Computed values

| Compound | Space group | Functional | Remark | Result |
|---|---|---|---|---|
| akimotoite (MgSiO3) | - | PBE | - | volume of the conventional unit cell (hexagonal axes) 271.3 Å³; number of atoms in the cell 30; volume per atom 9.044 Å³ |
| monoclinic Li2CdSiS2Se2 | #7 | PBEsol | - | volume of the conventional unit cell 349.8 Å³; number of formula units Z 2; volume per atom 21.86 Å³ |
| orthorhombic SrCaGe | #62 | r2SCAN | - | volume of the conventional unit cell (12 atoms) 366.2 Å³ |
| orthorhombic MgIrP | #62 | PET-OMat-S (machine-learned potential) | - | volume of the conventional unit cell 180.9 Å³; number of atoms in the cell 12; volume per atom 15.07 Å³ |
| Ba2CaIn2As4 | C2/m | r2SCAN+rVV10 | - | volume of the conventional unit cell (Z = 2) 516.6 Å³ |
| tetragonal MoSi2 | - | r2SCAN+rVV10 | - | volume of the conventional unit cell 79.80 Å³; number of formula units Z 2; volume per atom 13.30 Å³ |
| monoclinic Cs2CaZn2S4 | #12 | PBEsol | - | volume of the conventional unit cell (18 atoms) 461.1 Å³; volume per atom 25.62 Å³ |
| As2O2S | P1 | r2SCAN+rVV10 | - | volume of the conventional unit cell (30 atoms) 571.8 Å³; volume per atom 19.06 Å³ |
| tetragonal TaIr2Ni | #123 | r2SCAN | - | volume of the conventional unit cell 56.10 Å³; number of formula units Z 1 |
| monoclinic Sc2AsS | #12 | HSE06 | - | volume of the conventional unit cell 151.6 Å³; number of formula units Z 2 |
| ZnPd2In | Fm-3m | PBEsol | - | volume of the conventional unit cell (16 atoms) 248.1 Å³ |
| Bi4GeTe7 | P-3m1 | B3LYP | it relaxed far from the starting structure | volume of the conventional unit cell (Z = 1) 615.6 Å³; volume per atom 51.30 Å³ |
| cubic V6PdGa | #200 | TM | doubtful: the cell isn't fully relaxed | volume of the conventional unit cell (Z = 1) 108.0 Å³ |
| monoclinic MgZnZr2P4O16 | #12 | r2SCAN | - | volume of the conventional unit cell 571.3 Å³; number of atoms in the cell 48 |
| monoclinic Au3CuSn4 | #10 | PET-OMat-S (machine-learned potential) | - | volume of the conventional unit cell (Z = 1) 182.3 Å³ |
| hexagonal ZrCo2Ga3 | #191 | r2SCAN | - | volume of the conventional unit cell (Z = 1) 85.74 Å³ |